First-principles data

At the HSEsol level, La6P2Se3S in C2 shows a unit cell volume of 641.5 Å³ and a number of formula units Z of 2. At the DFT (LDA) level, MoB in I41/amd shows a unit cell volume of 159.9 Å³ and a number of formula units Z of 8. According to PBE+D3(BJ), 1T-PtSe2 in P-3m1 has a unit cell volume (3 atoms) of 59.35 Å³. According to DFT-PBEsol, Ta₂AgAl in #47 has a unit cell volume of 66.59 Å³ and a number of formula units Z of 1. According to PET-OMAD-S (machine-learned potential), Ag₃TlGa₂Se₆ in #12 has a unit cell volume (24 atoms) of 495.9 Å³ and a volume per atom of 20.66 Å³. According to DFT-r2SCAN, CoSn2 in I4/mcm has a unit cell volume of 216.6 Å³ and a number of atoms in the cell of 12. According to DFT-PBEsol, U₃O₈ in #65 has a unit cell volume (22 atoms) of 328.4 Å³. According to r²SCAN+rVV10, CuGaTeI in #156 has a unit cell volume (Z = 2) of 226.4 Å³. At the PET-OMAD-S (machine-learned potential) level, HfTa₂NbC₄ in #25 shows a unit cell volume of 89.91 Å³, a number of atoms in the cell of 8 and a volume per atom of 11.24 Å³. At the r²SCAN+rVV10 level, RbSn₂Cl₅ in #140 shows a unit cell volume (Z = 4) of 896.6 Å³. According to r²SCAN+D4, rock salt CuI has a unit cell volume of 183.3 Å³, a number of formula units Z of 4 and a volume per atom of 22.91 Å³. According to DFT-r2SCAN, Ni₂AgSn₄ in #166 has a unit cell volume (hexagonal axes, 21 atoms) of 417.2 Å³ and a volume per atom of 19.87 Å³. According to DFT-r2SCAN, Ga₂S₂Te in #109 has a unit cell volume of 519.9 Å³, a number of atoms in the cell of 20 and a volume per atom of 25.99 Å³. According to r²SCAN+U, MnFe₂IrO₆ in #33 has a unit cell volume of 439.2 Å³ and a number of atoms in the cell of 40. According to DFT-HSE06, Ga4BAs3Sb2 in Cm has a unit cell volume of 458.6 Å³ and a number of formula units Z of 2. According to DFT-r2SCAN, Ti₄ZnC₂Sb in #187 has a unit cell volume of 114.5 Å³, a number of formula units Z of 1 and a volume per atom of 14.31 Å³. At the DFT-PBEsol level, Cs₂InSnF₆ in #225 shows a unit cell volume of 803.2 Å³ and a number of formula units Z of 4. At the DFT-PBE level, SrCu₄Sn₂ in #140 shows a unit cell volume (28 atoms) of 534.2 Å³. At the LAK level, In₄PSb₃ in #121 shows a unit cell volume of 551.6 Å³ and a number of formula units Z of 2. At the r²SCAN+rVV10 level, 1T-WTe₂ shows a unit cell volume (3 atoms) of 77.97 Å³. At the DFT-r2SCAN level, Sc4MoAl3 in I4/mmm shows a unit cell volume of 305.3 Å³, a number of formula units Z of 2 and a volume per atom of 19.08 Å³. At the r²SCAN+rVV10 level, BiCrCl₆ in #5 shows a unit cell volume of 425.1 Å³, a number of atoms in the cell of 16 and a volume per atom of 26.57 Å³. According to DFT-r2SCAN, Ti4GaAl3 in Pmmm has a unit cell volume of 127.2 Å³ and a number of formula units Z of 1. At the DFT-r2SCAN level, NbW in Imma shows a unit cell volume (Z = 4) of 133.9 Å³. According to r²SCAN+rVV10, Ca2PtNiGe2 in P-4m2 has a unit cell volume (6 atoms) of 119.2 Å³ and a volume per atom of 19.87 Å³. At the GFN1-xTB (tight binding) level, Al₃PAs₂ in #44 shows a unit cell volume (Z = 2) of 258.1 Å³. At the DFT-r2SCAN level, RbCuInF6 in P312 shows a unit cell volume of 158.0 Å³ and a number of atoms in the cell of 9. At the r²SCAN+rVV10 level, La₄SnTe₃ in #139 shows a unit cell volume (16 atoms) of 547.5 Å³ and a volume per atom of 34.22 Å³. At the DFT-PBE level, Nb₄AsP₃ in #1 shows a unit cell volume of 262.2 Å³ and a number of formula units Z of 2. According to DFT-r2SCAN, rock salt CaO in #225 has a unit cell volume (Z = 4) of 110.0 Å³. At the DFT-PBE level, Rh2B in I4/mcm shows a unit cell volume of 136.2 Å³ and a number of atoms in the cell of 12. According to DFT-r2SCAN, Mn₂Ni₃Ga in #12 has a unit cell volume (Z = 4) of 291.6 Å³.